Within r2SCAN+U, Ti₂V₄O₉ [No. 165] is found to have a stiffness coefficient c11 of 326 GPa, a stiffness coefficient c12 of 153 GPa, a stiffness coefficient c13 of 151 GPa, a stiffness coefficient c33 of 321 GPa, a stiffness coefficient c44 of 113 GPa and a stiffness coefficient c14 of -5.4 GPa. Ba₂Zn(PO₄)₂ [No. 12] was studied in r2SCAN, where its stiffness coefficient c11 equals 112 GPa, its stiffness coefficient c12 equals 49.8 GPa, its stiffness coefficient c13 equals 40.6 GPa, its stiffness coefficient c22 equals 167 GPa, its stiffness coefficient c23 equals 27.0 GPa and its stiffness coefficient c33 equals 100 GPa. Pb3TeO4I2 [Amm2] was studied in r2SCAN, where its stiffness coefficient c44 equals 19.8 GPa, its stiffness coefficient c55 equals 20.9 GPa and its stiffness coefficient c66 equals 20.6 GPa. Within r2SCAN, AgSe [C2/c] is found to have a stiffness coefficient c44 of 10.5 GPa, a stiffness coefficient c55 of 30.5 GPa, a stiffness coefficient c66 of 13.6 GPa, a stiffness coefficient c15 of -30.7 GPa, a stiffness coefficient c25 of -7.8 GPa and a stiffness coefficient c35 of -28.5 GPa. TaRhCu [No. 44] was studied in r2SCAN, where its stiffness coefficient c44 equals 124 GPa, its stiffness coefficient c55 equals 60.6 GPa and its stiffness coefficient c66 equals 135 GPa. Ca₃Ag₄Al₂ [No. 12] was studied in r2SCAN, where its stiffness coefficient c46 equals -4.9 GPa. C₂₀H₁₆Cl₂N₄O₈Pt [No. 2] was studied in r2SCAN+rVV10, where its stiffness coefficient c11 equals 27.8 GPa, its stiffness coefficient c12 equals 16.8 GPa, its stiffness coefficient c13 equals 14.1 GPa, its stiffness coefficient c22 equals 26.9 GPa, its stiffness coefficient c23 equals 17.0 GPa and its stiffness coefficient c33 equals 25.7 GPa. Within r2SCAN, Ni5IrCu2 [Immm] is found to have a stiffness coefficient c11 of 385 GPa, a stiffness coefficient c12 of 94.7 GPa, a stiffness coefficient c13 of 180 GPa, a stiffness coefficient c22 of 362 GPa, a stiffness coefficient c23 of 179 GPa and a stiffness coefficient c33 of 292 GPa.